r²SCAN+rVV10 run on tetragonal Th₆Ir₂O₈H₉ (P4/m) finished: unit cell volume (25 atoms) = 289.8 Å³
DFT-r2SCAN run on rhombohedral ordered Mg₀.₄Zn₀.₆S₀.₂Se₀.₈ (R3m) finished: unit cell volume (hexagonal axes, 30 atoms) = 701.2 Å³
rVV10 run on monoclinic CdGeI₄ (P2/m) finished: unit cell volume (6 atoms) = 220.5 Å³
PET-MAD-S 1.6 (machine-learned potential) run on monoclinic Mg₄CdGeS₄Te₂ (Cm) finished: unit cell volume (Z = 2) = 513.2 Å³
DFT-r2SCAN run on cubic TiFePtAl (F4̄3m) finished: cell volume V (Z = 4) = 222.4 Å³
DFT-PBEsol run on tetragonal MoNiAu₂ (P4mm) finished: volume of the conventional unit cell = 59.26 Å³, number of atoms in the cell = 4, volume per atom = 14.82 Å³
GFN1-xTB (tight binding) run on tetragonal In₂GaP₂As (I4̄m2) finished: unit cell volume (12 atoms) = 302.3 Å³, volume per atom = 25.19 Å³
PET-OMat-S (machine-learned potential) run on monoclinic Zr₂Nb₂C₃ (C2/m) finished: unit cell volume = 194.2 Å³, number of formula units Z = 2
CAM-B3LYP+SOC run on CdMg3Zn4Se8 (P3m1) finished: volume of the unit cell (16 atoms) = 400.0 Å³, volume per atom = 25.00 Å³
r²SCAN-L run on hexagonal UPd₂Al₃ (P6/mmm) (remark: not the ground state) finished: unit cell volume = 107.1 Å³, number of atoms in the cell = 6
DFT-PBEsol run on trigonal In₃AlGa₂P₃Sb₃ (P31c) finished: unit cell volume = 648.5 Å³, number of atoms in the cell = 24
DFT-HSE06 run on orthorhombic Ba₂InSbSe₅ (Cmc2₁) finished: conventional cell volume (36 atoms) = 1097 Å³, volume per atom = 30.47 Å³
DFT-HSE06 run on CaNi4GeP2 (P4/mmm) finished: unit cell volume (Z = 1) = 109.5 Å³
DFT-r2SCAN run on monoclinic La₈Bi₇O₂₈(AsO₄) (P2) finished: cell volume = 709.0 Å³, number of formula units Z = 1
r²SCAN+SOC run on monoclinic GaAlP₂ (Cm) finished: cell volume V = 326.8 Å³, number of formula units Z = 4
MACE-MPA-0+D3(BJ) (machine-learned potential) run on monoclinic YCl₃ (C2/m) finished: unit-cell volume = 487.0 Å³, number of formula units Z = 4, volume per atom = 30.44 Å³